First-principles data

r2SCAN gives Y2Pd3AuSn4 in P-4m2 an enthalpy of formation of -0.68 eV/atom. PBEsol predicts that Ta2B2N in P-6m2 has an enthalpy of formation of -0.91 eV/atom. r²SCAN+U gives Mg6NiFeO8 in Pmmm an enthalpy of formation of -2.62 eV/atom. r2SCAN predicts that Al1 Cr1 F6 in R-3 (remark: doubtful: it includes the strain energy of another functional's geometry) has an enthalpy of formation of -3.45 eV/atom.